First-principles data

Crystal; Symmetry; System; Functional; Result
ZnSiSbAs; I2_12_12_1; -; LDA; cell volume per atom 23.7 A^3/atom
CuO; P42/mmc; +1.5% biaxial strain in the (100) plane; r²SCAN; lowest zone-center optical phonon frequency (negative if imaginary) 174.3 1/cm
CuTi32N16; P-4m2; without spin polarization; r²SCAN; "ρ 4.91 g/cm^3; cohesive energy (E_coh) 6.06 eV per atom; density of states at the Fermi level 0.429 per eV per atom"
Y2RhAu; Amm2; -; r²SCAN; DOS(EF) (with SOC) 0.63 per eV per atom